DFT results

Within r2SCAN, Ni2TiZrGe2 in R3m, No. 160 is found to have a volume of the unit cell (hexagonal axes) of 284.1 Å³ and a number of formula units Z of 3.
Within SevenNet-l3i5 (machine-learned potential), PbFCl-type GdOCl is found to have a unit cell volume (6 atoms) of 106.7 Å³.
Within r2SCAN, PdLaO3 in R-3, No. 148 is found to have a cell volume V (hexagonal axes) of 427.8 Å³ and a number of formula units Z of 6.
Within PET-OMAD-S (machine-learned potential), lautite (CuAsS) is found to have a unit cell volume of 226.9 Å³, a number of atoms in the cell of 12 and a volume per atom of 18.90 Å³.
Pb2SSe in Pmn21, No. 31 was studied in r2SCAN, where its cell volume equals 225.7 Å³ and its number of formula units Z equals 2.
Within MS-B86bl, Ta3Si in Pm-3m is found to have a conventional cell volume of 66.39 Å³, a number of atoms in the cell of 4 and a volume per atom of 16.60 Å³.
Within PET-MAD-S 1.6 (machine-learned potential), ZnCu2GeS3Te in Cm, No. 8 is found to have a unit-cell volume of 327.6 Å³ and a number of formula units Z of 2.
Within r2SCAN, CuCr3N in Pm-3m, No. 221 is found to have a cell volume V of 53.06 Å³, a number of atoms in the cell of 5 and a volume per atom of 10.61 Å³.
Within EAM (force field), TaCuCo2 in P4/mmm (remark: doubtful: it relaxed to a cell whose proportions differ from the given one's by over 8%) is found to have a unit-cell volume of 49.54 Å³ and a number of atoms in the cell of 4.
Within HSE06, ordered ScNbSn0.75Ge0.25 in I4mm, No. 107 is found to have a unit-cell volume (24 atoms) of 500.2 Å³.
Within MS-B86bl, B2Al2NP3 in P3m1, No. 156 is found to have a cell volume of 109.2 Å³, a number of formula units Z of 1 and a volume per atom of 13.64 Å³.
Within r2SCAN+D4, orthorhombic GeS2 in Fdd2 is found to have a unit cell volume of 1840 Å³, a number of formula units Z of 24 and a volume per atom of 25.55 Å³.
Within r2SCAN+rVV10, Te2S3 in C2, No. 5 is found to have a unit cell volume of 853.5 Å³ and a number of formula units Z of 6.
Mg4SeTe3 in P-4m2, No. 115 was studied in PET-MAD-S 1.6 (machine-learned potential), where its unit-cell volume equals 254.0 Å³ and its number of formula units Z equals 1.
Y4PNS2 in P2/m, No. 10 was studied in LDA, where its volume of the conventional unit cell equals 151.0 Å³, its number of atoms in the cell equals 8 and its volume per atom equals 18.88 Å³.
In in R-3m was studied in r2SCAN, where its unit cell volume (hexagonal axes) equals 236.8 Å³ and its number of atoms in the cell equals 9.
Within r2SCAN, Cu9Mn3Nd2As7 in P-6, No. 174 is found to have a unit cell volume (Z = 1) of 336.4 Å³.
Within r2SCAN, CaS3 in Aea2, No. 41 is found to have a conventional cell volume of 358.3 Å³, a number of formula units Z of 4 and a volume per atom of 22.39 Å³.
Within r2SCAN, Pt2Ni6La4SiGe7 in I-42m, No. 121 is found to have a unit cell volume of 697.8 Å³ and a number of formula units Z of 2.
Within revPBE+D3, Ba4Ag3Ge20 in Pm-3n is found to have a unit cell volume (Z = 2) of 1270 Å³.
AgW in Cmmm, No. 65 was studied in PET-OMAD-S (machine-learned potential), where its unit cell volume (Z = 2) equals 64.02 Å³.
Within r2SCAN, Rb3AuSeS in R3c is found to have a cell volume (hexagonal axes) of 1350 Å³ and a number of formula units Z of 6.
HfTeHBr in R3m, No. 160 was studied in HSE06+D3, where its conventional cell volume (hexagonal axes) equals 248.7 Å³, its number of atoms in the cell equals 12 and its volume per atom equals 20.72 Å³.
Within r2SCAN, Pt4V in I4/m, No. 87 is found to have a cell volume V (10 atoms) of 148.0 Å³ and a volume per atom of 14.80 Å³.
Within r2SCAN, Cr5RaSe8 in C2/m, No. 12 is found to have a unit cell volume of 615.2 Å³, a number of atoms in the cell of 28 and a volume per atom of 21.97 Å³.
Within PET-MAD-S 1.6 (machine-learned potential), Cs2MgSnS4 in I-42m is found to have a unit-cell volume of 481.5 Å³ and a number of atoms in the cell of 16.
Within PBEsol, ZnReNb2 in P4/mmm, No. 123 is found to have a volume of the conventional unit cell of 63.35 Å³ and a number of formula units Z of 1.
B6PBi3Sb2 in P3m1, No. 156 was studied in GAM, where its conventional cell volume (Z = 1) equals 220.6 Å³.
AgY in Cmcm, No. 63 was studied in PET-MAD-S 1.6 (machine-learned potential), where its unit cell volume equals 197.8 Å³, its number of atoms in the cell equals 8 and its volume per atom equals 24.72 Å³.
NaNCO in R3m, No. 160 was studied in LDA, where its conventional cell volume (hexagonal axes, Z = 3) equals 155.1 Å³.
NbNa3Se2Te2 in Fmm2, No. 42 was studied in PBEsol+D3(BJ), where its unit-cell volume equals 825.7 Å³, its number of formula units Z equals 4 and its volume per atom equals 25.80 Å³.
Zn2Hg2MgSe5 in I-4m2, No. 119 was studied in r2SCAN, where its cell volume V equals 520.0 Å³ and its number of formula units Z equals 2.